Calculated properties

| Formula | Symmetry | Functional | Result |
|---|---|---|---|
| La4Te3S | R-3m | r2SCAN+rVV10 | unit cell volume (hexagonal axes) 755.3 Å³; number of atoms in the cell 24 |
| La2ReN3 | Immm | r²SCAN | unit cell volume 188.9 Å³; number of formula units Z 2 |